r²SCAN+rVV10 run on non-crystalline Ge₀.₀₈Sb₀.₃₉Te₀.₅₃ (remark: a learned potential made the glass; this method failed its lab check; its conductivities tend to be low) finished: Allen-Feldman thermal conductivity at 300 K = 0.160 W/(m K), thermal diffusivity at 300 K = 0.136 mm²/s